orthorhombic OsF6 / r2SCAN+rVV10 / vibrational free energy at 50 K 56 meV atom⁻¹ / vibrational free energy at 100 K 52 meV atom⁻¹ / vibrational free energy at 200 K 37 meV atom⁻¹ / vibrational free energy at 298 K 13 meV atom⁻¹ / vibrational free energy at 600 K -99 meV atom⁻¹ / vibrational free energy at 1000 K -302 meV atom⁻¹
orthorhombic Zn2Au2Ti (010) (Cmcm), t_film = 8.6 Å / vdW-DF-cx / near-Fermi-level density of states (DOS, window half-width ≈ 0.2 eV) 0.678 states/eV per atom
trigonal Pb3F4Br2 (P-3m1) / SevenNet-l3i5 (machine-learned potential) / mean atomic volume 25.8 Å^3/atom
P6/mmm NbB2(0001) on P4/nmm SnO(001) / r2SCAN+rVV10 / shortest film–substrate distance 2.76 angstrom / dipole potential step across the interface 0.37 eV
HfW2N2 (Immm) / DFT-PBEsol / near-Fermi-level density of states (DOS, window half-width ≈ 0.2 eV) 0.397 states/eV per atom / shear modulus (VRH average) 132.5 GPa / polycrystalline Young's modulus (Hill) 350.0 GPa / free-carrier plasma energy averaged over all directions 4.421 eV / ρ_0λ averaged over transport directions 12.71 10⁻¹⁶ Ω m² / Poisson's ratio (Hill) 0.321
CaMgAgGa2 (I-4m2) / DFT-r2SCAN / PDOS(E_F) of calcium 3d orbitals per eV per atom of Ca 0.41 / PDOS(E_F) of silver 4d orbitals per eV per atom of Ag 0.079 / PDOS(E_F) of gallium 4s orbitals per eV per atom of Ga 0.042 / PDOS(E_F) of gallium 4p orbitals per eV per atom of Ga 0.83
In6Se7 (P21/m), holes / r2SCAN + SOC (remark: The undoped crystal's own electrons and holes change the coefficient by 10 μV/K or more up to 10¹⁹ per cm³ at 300 K, up to 10¹⁹ at 600 K and up to 10²⁰ at 900 K, and the second set's often at heavier doping and lower temperature too. Those values, of which some even have their sign reversed, hang on the gap, and on giving electrons and holes the same relaxation time. r2SCAN usually makes a gap too narrow. HSE06 gives these bands a gap of 0.30 eV) / maximum S²σ/τ at 300 K 2.4 ×10¹⁰ W/(m K² s) / maximum S²σ/τ at 600 K 5.9 ×10¹⁰ W/(m K² s) / maximum S²σ/τ at 900 K 7.7 ×10¹⁰ W/(m K² s)
hexagonal Be3Os2Fe (P6_3/mmc) / DFT-r2SCAN / 450 nm reflectance 56 % / 550 nm reflectance 59 % / 633 nm reflectance 64 % / 650 nm reflectance 65 %
monoclinic RbCsO2 (C2/c) / DFT-r2SCAN / mean atomic volume 24.3 Å^3/atom
orthorhombic CaSr2P4 (Fdd2) / r2SCAN+rVV10 / V_zz at the Sr nucleus -2.14 ×10²¹ V/m² / strontium electric field gradient (EFG) asymmetry parameter 0.96 / magnitude of e²qQ/h at the Sr site 15.8 MHz / position of the highest-frequency peak in the strontium NQR spectrum 2.43 MHz / V_zz at the Ca nucleus 2.85 ×10²¹ V/m² / calcium electric field gradient (EFG) asymmetry parameter 0.55
tetragonal HgBeGe2As4 (I-4) / Boltzmann equation in r2SCAN / wave-like tunneling fraction of the lattice thermal conductivity at 300 K from the Boltzmann transport equation with r2SCAN 0.76 % / κ_L,max/κ_L,min at 300 K (r2SCAN, BTE) 1.29 / κ_lat along the lowest-conductivity axis (T = 300 K, BTE, r²SCAN) 5.38 W/(m K) / ⟨Γ/ω⟩ (phonon BTE, r2SCAN, 300 K) 0.74 % / average lattice thermal conductivity at 300 K (r2SCAN) 6.41 W/(m K)
triclinic SnPb2GeTe4 (P1) / DFT-HSE06 / computed E_gap 0.96 eV
orthorhombic C7H7I2N (Pbcn) / r2SCAN+rVV10 / E_hull 255 meV atom⁻¹ / atomization energy per atom 4.57 eV per atom / mass per unit volume 2.71 g/cm³ / DFT+SOC formation energy 0.021 eV per atom
monoclinic YTl3S3 (P2_1/m) / DFT-HSE06 / computed minimum direct energy gap 2.27 eV
Heusler FeRu2Si / DFT-r2SCAN / log-log slope of magnetic moment versus volume 0.31 / modulus of hydrostatic compression 269 GPa
monoclinic RhTeS2 (C2/m), (001) plane strained biaxially by +2.4% / DFT-r2SCAN (remark: without LO-TO splitting) / highest Γ-point phonon frequency 352 cm-1